{"compound": "monoclinic AlGa₃S₂Se₄", "space_group": "#8", "method": "DFT (r2SCAN)", "unit cell volume [Å³]": 551.5, "number of atoms in the cell": 20}
{"compound": "monoclinic AcW₄Mo₂N₉", "space_group": "#8", "method": "DFT (r2SCAN)", "unit-cell volume [Å³]": 404.5, "number of formula units Z": 2, "volume per atom [Å³]": 12.64}
{"compound": "cubic Ni₂Bi", "space_group": "#227", "method": "TPSS", "conventional cell volume (24 atoms) [Å³]": 370.0, "volume per atom [Å³]": 15.41}
{"compound": "LuAgTe2", "space_group": "P-421m", "method": "r²SCAN+rVV10", "unit cell volume [Å³]": 224.4, "number of atoms in the cell": 8}
{"compound": "tetragonal KAlHF₃", "space_group": "#100", "method": "r²SCAN+rVV10", "unit-cell volume (12 atoms) [Å³]": 151.3}
{"compound": "hexagonal SrRhSb", "space_group": "#194", "method": "r²SCAN+rVV10", "cell volume [Å³]": 157.8, "number of formula units Z": 2, "volume per atom [Å³]": 26.29}
{"compound": "Ga2AlN3", "space_group": "Imm2", "method": "DFT (r2SCAN)", "cell volume (12 atoms) [Å³]": 132.6}
{"compound": "B20 CrGe", "space_group": "#198", "method": "DFT (LDA)", "remark": "doubtful", "unit-cell volume [Å³]": 100.7, "number of formula units Z": 4}
{"compound": "monoclinic BeCu₂GeS₄", "space_group": "#5", "method": "hybrid DFT (HSE06)", "unit cell volume (16 atoms) [Å³]": 276.5, "volume per atom [Å³]": 17.28}
{"compound": "tetragonal Na₂ClI", "space_group": "#122", "method": "DFT (PBEsol)", "volume of the conventional unit cell [Å³]": 572.8, "number of formula units Z": 4, "volume per atom [Å³]": 35.80}
{"compound": "Ir6Zn3AlGa2", "space_group": "Cmmm", "method": "DFT (PBEsol)", "cell volume (Z = 2) [Å³]": 322.9, "volume per atom [Å³]": 13.45}
{"compound": "orthorhombic V₄Pd", "space_group": "#69", "method": "DFT (PBEsol)", "volume of the conventional unit cell [Å³]": 265.5, "number of formula units Z": 4}
{"compound": "monoclinic LuCuSe₂", "space_group": "#14", "method": "r²SCAN+D4", "unit-cell volume (Z = 4) [Å³]": 321.4}
{"compound": "La6CoNi6Al16", "space_group": "Fm-3m", "method": "DFT (PBE)", "unit cell volume (Z = 4) [Å³]": 2061}
{"compound": "Y2ZnHg", "space_group": "Fm-3m", "method": "PET-OMAD-S (machine-learned potential)", "volume of the unit cell [Å³]": 373.6, "number of formula units Z": 4}
{"compound": "tetragonal Ta₄NiAl", "space_group": "#97", "method": "DFT (r2SCAN)", "cell volume (12 atoms) [Å³]": 195.1}
{"compound": "OsW7O24", "space_group": "P1", "method": "hybrid DFT (HSE06)", "unit cell volume (Z = 1) [Å³]": 439.4, "volume per atom [Å³]": 13.73}
{"compound": "Ti2AuIn", "space_group": "Pmmn", "method": "DFT (r2SCAN)", "unit cell volume (8 atoms) [Å³]": 144.1, "volume per atom [Å³]": 18.01}
{"compound": "PbCl2-type ThS₂", "space_group": "#62", "method": "r²SCAN-L", "unit cell volume (Z = 4) [Å³]": 270.7}
{"compound": "trigonal WSiC₂", "space_group": "#156", "method": "DFT (LDA)", "unit cell volume [Å³]": 45.30, "number of atoms in the cell": 4, "volume per atom [Å³]": 11.32}
{"compound": "cinnabar HgTe", "method": "DFT (PBE)", "remark": "doubtful", "conventional cell volume [Å³]": 202.5, "number of atoms in the cell": 6}
{"compound": "cubic NiCu", "space_group": "#221", "method": "optB86b-vdW", "unit cell volume (2 atoms) [Å³]": 22.24}
{"compound": "orthorhombic Sc₅BiSe₄", "space_group": "#71", "method": "DFT (r2SCAN)", "volume of the conventional unit cell [Å³]": 434.5, "number of formula units Z": 2, "volume per atom [Å³]": 21.73}
{"compound": "trigonal CdSiMoO₆", "space_group": "#149", "method": "BLYP", "volume of the unit cell (9 atoms) [Å³]": 108.9, "volume per atom [Å³]": 12.10}